DFT results

r2SCAN meta-GGA gives MoNb3Ru (space group Cmcm) a Nb 4d projected DOS at the Fermi level (states/eV per Nb atom) of 0.43, a Mo 4d projected DOS at the Fermi level (states/eV per Mo atom) of 0.26 and a Ru 4d projected DOS at the Fermi level (states/eV per Ru atom) of 0.28.
HSE06 + SOC predicts that hole-type charge carriers in zinc blende InP has a (PF/τ)_max (300 K) of 13 ×10¹⁰ W/(m K² s), a (PF/τ)_max (600 K) of 40 ×10¹⁰ W/(m K² s) and a (PF/τ)_max (900 K) of 73 ×10¹⁰ W/(m K² s).